Formula; Space group; Theory; Computed Eg [eV]; expt.
Ti2InN; R3m, no. 160; AM05; 0.00; Ti2InN (Cr2AlC type, P63/mmc): band gap 0 eV (a metal, no gap)